With r²SCAN+U, we obtain for the (10-4) Mn3(PO4)2 surface in P2_1/c (top layer O, then O) a surface formation energy of 0.6 J m-2.
With DFT-r2SCAN, we obtain for the (310) surface of MgZn2O3 in Cmc21 a surface formation energy of 1.2 J m-2.
Calculations on the (111) surface of TmCoGe2 in Cmcm (no spin) with DFT-r2SCAN yield a surface formation energy of 1.2 J m-2.
With DFT-r2SCAN, we obtain for the (10-10) SnGe surface in P6_3mc (top layer SnGe, then SnGe) a surface formation energy of 0.7 J m-2.
Calculations on the (01-12) Ca2BiTaO6 surface in R3 with DFT-r2SCAN yield a surface formation energy of 1.0 J m-2.
With DFT-r2SCAN, we obtain for the (001) Pd4Ag3 surface in Immm a surface formation energy of 1.4 J m-2.
With r²SCAN+D4, we obtain for the (0001) 1T-PtS2 surface in P-3m1 a surface formation energy of 0.2 J m-2.
Calculations on the (001) Cr3Ir2Au2 surface in P2/m with DFT-r2SCAN yield a surface formation energy of 1.0 J m-2.